Simulation summary

Formula, Space group, Case, Theory, Remark, Result
CaMgSi2O6, "C2/c, #15", p-type carriers, r2SCAN+SOC, "The holes are so heavy that they may hop rather than move in bands, which the calculation assumes", thermopower at 600 K for a doping level of 1e+18 cm⁻³ 840 μV/K; thermopower at 600 K for a doping level of 1e+19 cm⁻³ 641 μV/K; thermopower at 600 K for a doping level of 1e+20 cm⁻³ 443 μV/K; thermopower at 600 K for a doping level of 1e+21 cm⁻³ 246 μV/K
β-V2O5, "P21/m, #11", "ε_[100] = -1.2%, uniaxial", PET-MAD-S 1.6+D3(BJ) (machine-learned potential), -, frequency of the lowest Γ-point optical mode (negative values denote imaginary frequencies) 101.6 cm⁻¹
Cr2AlC(10-10)/IrO2(100) interface, -, -, r2SCAN+rVV10, -, work per unit area to separate the interface into two free surfaces 3.02 J m-2; smallest cross-interface atomic separation 1.79 Å; work function difference (film minus the substrate) -1.75 eV
SrPt2Zn2, I4/mmm, -, r2SCAN, -, main component Vzz of the EFG tensor at Sr 4.95 ×10²¹ V/m²; strontium electric field gradient (EFG) asymmetry parameter 0.00; magnitude of the Sr quadrupole coupling constant 36.5 MHz; Sr NQR frequency ν_NQR (highest line) 6.08 MHz; main component Vzz of the EFG tensor at Zn 1.30 ×10²¹ V/m²; zinc electric field gradient (EFG) asymmetry parameter 0.00
SrZrO3/KTaO3 heterojunction on KNbO3(001), -, -, a dielectric-dependent hybrid+SOC, this method failed a lab check: barrier for electrons, conduction band offset (second layer relative to the first layer) -1.906 eV
CaO(100)/AgInS2(110) interface, -, -, r2SCAN+rVV10, -, work per unit area to separate the interface into two free surfaces 0.584 J m-2; smallest cross-interface atomic separation 2.15 Å; interfacial dipole energy -2.25 eV
CsZnGaF6, "P312, #149", -, PBEsol, -, G_VRH 14.21 GPa; Young's modulus E in the Hill approximation 37.78 GPa; elastic tensor component C11 72.93 GPa; elastic tensor component C12 39.30 GPa; elastic tensor component C13 20.76 GPa
Ti8C3N, "P63mc, #186", -, r2SCAN, "metallic, and in good metals electrons carry most of the heat", bulk modulus divided by modulus of rigidity 1.89; speed of sound (longitudinal) 7.79 km/s; shear-wave speed cs 4.34 km/s; average sound velocity 4.83 km/s; T_Debye 612 K; minimum lattice thermal conductivity 1.7 W/(m K)